compound, system, theory, remark, Seebeck coefficient at 900 K and a carrier concentration of 1e+19 cm⁻³ [uV/K], Seebeck coefficient at 900 K and a carrier concentration of 1e+20 cm⁻³ [uV/K]
TlInS₂-III, hole transport, r2SCAN+SOC, "The undoped crystal's own electrons and holes change the coefficient by 10 μV/K or more up to 10¹⁸ per cm³ at 600 K and up to 10¹⁹ at 900 K, and the second set's often at heavier doping and lower temperature too. Those values hang on the gap, and on giving electrons and holes the same relaxation time. r2SCAN usually makes a gap too narrow. HSE06 gives these bands a gap of 0.82 eV", 316, 213